Calculated properties

Q: What does hybrid DFT (HSE06) give for Sr2Ag2Se3 in C2/m?
A: The average distance from Sr to its 11 nearest neighbors is 3.404 angstrom.